Calculated properties

crystal & symmetry & functional & result \\
\hline
BeCd$_2$Se$_4$Zn & Pm & DFT (PBE) & volume of the conventional unit cell 198.8 Å³; number of formula units Z 1; volume per atom 24.85 Å³ \\
Mg$_3$O$_5$SeZn$_3$ & R32 & PBEsol+D3 & cell volume V (hexagonal axes, Z = 3) 466.1 Å³ \\